r²SCAN run on monoclinic SnY2F8 (space group C2/m, no. 12) finished: F 2p orbital occupancy per atom = 5.6, DOS-weighted average of E − E_VBM over occupied F 2p states = -2.67 eV
r²SCAN run on CaIr3Sn2 (space group P6/mmm) finished: average volume per atom = 20 Å³ per atom
r²SCAN run on monoclinic V4Ta2Si3C3 (space group C2/c, no. 15) finished: interband imaginary permittivity ε″ at 3 eV = 14, interband imaginary permittivity ε″ at 5 eV = 13
PBEsol+DMFT at 600 K with a fixed double counting run on CrRh5 (space group Cmmm) finished: smaller of the magnetic-ion shares of the valence and conduction band edge states in DMFT, taken as 0 when no gap exists or a wide band sets it = 0.00 %, DMFT lasting moment m averaged over the Cr sites = 1.43 μ_B
TM run on monoclinic Pd4PtRh (001) surface (space group C2/m, no. 12), thickness t = 12.6 Å finished: work function Φ = 4.9 eV
r²SCAN shifted to the HSE06 gap run on orthorhombic SnCrAgSe2S2 (space group Imm2, no. 44) finished: long-wavelength refractive index = 3.11, electronic contribution to the dielectric constant = 9.67, real part of the complex refractive index at 589 nm = 3.69, optical birefringence (λ → ∞) = 0.100, birefringence (λ = 589 nm) = 0.183, threshold energy for direct absorption of 1 per micrometer = 0.90 eV
r²SCAN run on triclinic Bi4B4O14 (space group P-1, no. 2) finished: effective DOS Nv (T = 300 K) = 8.2e+19 cm^-3, valence-band separation Ev1 − Ev2 within the VBM spin channel = 0.03 eV, ΔE to VB top of opposite spin = 0.03 eV
HSE run on monoclinic rubidium aluminium sulfate (space group C2/m, no. 12) finished: computed bandgap energy = 7.7 eV
PBEsol+DMFT at 600 K with a fixed double counting, paramagnetic run on rhombohedral Mn3CrTiHf (space group R-3m, no. 166) finished: band gap of the paramagnetic state from DMFT = 0.0 eV, mass enhancement m*/m from DFT+DMFT = 2.00, Sommerfeld coefficient γ per formula unit from DMFT = 45.0 mJ/(mol K²), largest instantaneous local magnetic moment along one axis from DMFT = 2.32 μ_B, largest PM-state long-lived site magnetic moment along one axis calculated with DMFT = 1.00 μ_B
HSE run on Cu2Al2SeS3 (space group C2), temperature: 300 finished: highest principal lattice thermal conductivity at 300 K from the Peierls–Boltzmann equation with the HSE06 hybrid functional = 5.81 W/(m·K), average isotopically pure lattice thermal conductivity at 300 K (BTE, HSE06) = 5.59 W/(m·K), HSE06-BTE ratio of four-phonon to total scattering for heat-conducting modes at T = 300 K = 13.2 %, Λ50 at 300 K (phonon BTE, HSE06) = 193.6 nm, BTE-calculated a-axis lattice thermal conductivity κL at T = 300 K at the HSE06 level = 5.79 W/(m·K), phononic thermal conductivity κph parallel to the crystallographic b axis at 300 K from the BTE at the HSE06 level = 5.26 W/(m·K)
r²SCAN+rVV10 run on monoclinic Au2CeBr6 (space group C2/c, no. 15) finished: E above hull = 87 meV atom⁻¹, crystal binding energy relative to isolated atoms = 3.28 eV per atom, mass density = 5.93 g/cc, formation energy E_f calculated with spin–orbit coupling (SOC) = -0.947 eV per atom
r²SCAN+rVV10 run on tetragonal AlGaAg2Se4 (space group I-4, no. 82), T = 300 K finished: phonon frequency below which 50% of the heat is carried for a grain size of 100 nm = 39 cm-1, phonon frequency below which 90% of the heat is carried for a grain size of 100 nm = 135 cm-1
r²SCAN run on Sr2LaPd (space group P4/nmm) finished: PDOS(EF) of strontium 4d orbitals per eV per atom of Sr = 0.64, PDOS(EF) of lanthanum 5d orbitals per eV per atom of La = 0.74, PDOS(EF) of lanthanum 4f orbitals per eV per atom of La = 0.081, PDOS(EF) of palladium 4d orbitals per eV per atom of Pd = 0.045
r²SCAN run on tetragonal Co3Hf2Mg (space group P4/mmm, no. 123) finished: product of resistivity and electron mean free path along the least favourable axis = 56.7 ×10⁻¹⁶ Ω m²
r²SCAN+rVV10 run on rhombohedral SnHfO3 (space group R-3, no. 148) finished: elastic constant C11 = 172 GPa, elastic constant C12 = 55.4 GPa, elastic constant C13 = 12.8 GPa, elastic constant C33 = 24.8 GPa, elastic constant C44 = 9.9 GPa, elastic constant C14 = 1.1 GPa
r²SCAN+rVV10 run on monoclinic MgPbI4 (space group C2/m, no. 12) finished: Pb 6s orbital occupancy per atom = 2.0, DOS-weighted average of E − E_VBM over occupied Pb 6s states = -7.04 eV, Pb 6p orbital occupancy per atom = 1.6, I 5p orbital occupancy per atom = 5.4, DOS-weighted average of E − E_VBM over occupied I 5p states = -1.90 eV
r²SCAN+U run on CuTaO3 (space group C2/m), temperature: 300 finished: c-axis lattice thermal conductivity at 300 K from the Boltzmann transport equation with r2SCAN+U = 3.35 W/(m·K)
MN15-L run on trigonal Sn5SSe5Te4 (space group P3m1, no. 156), (0001) plane strained biaxially by +2% finished: DOS near EF (about ±0.4 eV) = 0.176 states/eV per atom
r²SCAN run on rhombohedral Cr3InMn2Se8 (space group R-3m, no. 166), T = 600 K finished: third-order force as a percentage of the second-order force for classical thermal displacements = 27, four-phonon share of heat-carrying phonon scattering in per cent = 11, tunnelling contribution as a percentage of thermal conductivity = 6
GGA-PBE run on orthorhombic PbFeO4B (space group Pnma, no. 62) finished: elastic stiffness constant C33 = 100 GPa, elastic stiffness constant C44 = 57.4 GPa, elastic stiffness constant C66 = 31.4 GPa
r²SCAN+SOC run on rhombohedral ThBaSb2 (space group R-3m, no. 166) (remark: doubtful: the gap is so narrow that the bands may be crossed or inverted) finished: computed minimum direct band gap = 0.486 eV
r²SCAN+rVV10 with HSE06 band edges run on Fm-3m Al(111) on P63/mmc MgMoN2(0001) (remark: this method failed a lab check: a barrier's change between two metals on one substrate) finished: Schottky barrier Φn = 1.47 eV, Schottky barrier Φp = -0.19 eV
HSE run on monoclinic C4H8ClCuOS (space group P2_1/c, no. 14) finished: computed direct band gap = 4.67 eV, computed Eg^SOC = 4.63 eV
DD-RSH-CAM run on hexagonal scandium(III) selenite (space group P6_3/m, no. 176), O self-interstitial finished: (0/2-) defect level above the top of the valence band = 5.76 eV, (0/2-) defect level below the bottom of the conduction band = 2.23 eV